Compound, Symmetry, Theory, Result
CsK2Cl3, "P-3m1, No. 164", DFT-PBEsol, volume of the unit cell 202.5 Å³; number of formula units Z 1
Nb2O5, "I-4, No. 82", DFT-HSE06, volume of the unit cell (70 atoms) 954.1 Å³
CrRu4Ga2Al, I4mm, DFT-r2SCAN, volume of the unit cell (16 atoms) 214.1 Å³; volume per atom 13.38 Å³
Cd3HgSe4, "I-42m, No. 121", DFT-PBEsol, volume of the unit cell 452.8 Å³; number of formula units Z 2
MgCdNi4Ga2, "Cmmm, No. 65", MACE-MPA-0 (machine-learned potential), volume of the unit cell 216.1 Å³; number of formula units Z 2; volume per atom 13.51 Å³
Ba3Sr3SnGeO2, "R-3m, No. 166", LAK, volume of the unit cell (hexagonal axes) 905.3 Å³; number of formula units Z 3
SnGe, "Iba2, No. 45", DFT-PBEsol, volume of the unit cell 412.4 Å³; number of formula units Z 8
NiSb3O6, P-1, r²SCAN+U+rVV10, volume of the unit cell 1155 Å³; number of atoms in the cell 80; volume per atom 14.44 Å³
Zr2WN3, "C2/m, No. 12", r²SCAN+rVV10, volume of the unit cell 135.3 Å³; number of formula units Z 2
Fe9Al2In, "P-3m1, No. 164", MACE-MPA-0 (machine-learned potential), volume of the unit cell 151.6 Å³; number of formula units Z 1
Ga7P5Sb2, "R3m, No. 160", optB88-vdW, volume of the unit cell (hexagonal axes) 991.2 Å³; number of formula units Z 3; volume per atom 23.60 Å³
NaSr2AcS4, "P2/m, No. 10", r²SCAN+rVV10, volume of the unit cell 217.0 Å³; number of formula units Z 1
Ti4Rh2Pt2Cu3AgAl4, "I-42m, No. 121", DFT-r2SCAN, volume of the unit cell 460.6 Å³; number of formula units Z 2
K2TiP2, "P-4m2, No. 115", DFT-r2SCAN, volume of the unit cell (Z = 1) 130.9 Å³; volume per atom 26.18 Å³
SrAuAl, "P4/nmm, No. 129", DFT-r2SCAN, volume of the unit cell (6 atoms) 148.0 Å³; volume per atom 24.67 Å³
ilmenite-type TiSnO3, "R-3, No. 148", DFT-r2SCAN, volume of the unit cell (hexagonal axes) 483.0 Å³; number of formula units Z 6